{"formula": "V₃CaO₅", "sg": "Cmcm", "xc": "HSE06 hybrid DFT", "E_f [eV atom⁻¹]": -2.77}
{"formula": "CaFeOS", "sg": "Cmc21", "xc": "r2SCAN+rVV10", "E_f [eV atom⁻¹]": -1.95}
{"formula": "Bi₁₂GeO₂₀", "sg": "I23", "xc": "r2SCAN+rVV10", "E_f [eV atom⁻¹]": -1.43}
{"formula": "copper indium telluride (CuInTe₂)", "sg": "Pna2₁", "xc": "r2SCAN+rVV10", "E_f [eV atom⁻¹]": -0.32, "experimental value": "CuInTe2 (I-42d): formation enthalpy = -107.1 kJ/mol"}